Task: estimate the r²SCAN result for Tl5PbSi3 (P-3m1).
Answer: unit cell volume 1992 Å³ and number of atoms in the cell 72

Task: estimate the MACE-MPA-0 (machine-learned potential) result for orthorhombic BaPbZr2O6 (Pmm2, orthorhombic).
Answer: unit cell volume 153.5 Å³ and number of atoms in the cell 10

Q: What does PBEsol give for hexagonal PtZn2Si (P6_3/mmc, hexagonal)?
A: The unit cell volume (8 atoms) is 119.2 Å³.

Q: What does r2SCAN+rVV10 give for BiCdO2Cl (I4mm)?
A: The unit cell volume is 176.2 Å³ and the number of atoms in the cell is 10.

Q: What does r²SCAN give for trigonal Sc3Pd2Cu (P-3m1, trigonal)?
A: The unit cell volume is 211.2 Å³, the number of atoms in the cell is 12 and the volume per atom is 17.60 Å³.

Q: What does PET-MAD-S 1.6+D3(BJ) (machine-learned potential) give for 6H-ZnS?
A: The unit cell volume (12 atoms) is 231.3 Å³.

Task: estimate the r²SCAN result for tetragonal Mn3Cu3GeAs2 (P4/nmm, tetragonal).
Answer: unit cell volume 266.8 Å³ and number of formula units Z 2

Q: What does HSE06 give for BaBi2Sc2S7 (R32)?
A: The unit cell volume (hexagonal axes) is 1313 Å³ and the number of formula units Z is 3.

Q: What does HSE06+D3 give for trigonal Na2SO3 (P-3, trigonal)?
A: The unit cell volume is 149.9 Å³ and the number of atoms in the cell is 12.

Q: What does r²SCAN give for LiMg3Co4Mn8S16 (P-4m2)?
A: The unit cell volume (Z = 1) is 660.2 Å³.

Task: estimate the PET-OMAD-S (machine-learned potential) result for hexagonal ZrPd2Zn (P6_3/mmc, hexagonal).
Answer: unit cell volume 132.8 Å³ and number of formula units Z 2

Q: What does r²SCAN give for rhombohedral SrEu2(AsO4)2 (R-3m, rhombohedral)?
A: The unit cell volume (hexagonal axes) is 539.8 Å³ and the number of formula units Z is 3.